Crystal & Space group & Theory & Result \\
\hline
LaNi2O4 & I41/a & DFT (PBEsol) & unit cell volume (Z = 4) 318.8 Å³ \\
Ca2Cu2ThS5 & C2/m & r2SCAN meta-GGA & unit cell volume (20 atoms) 426.6 Å³; volume per atom 21.33 Å³ \\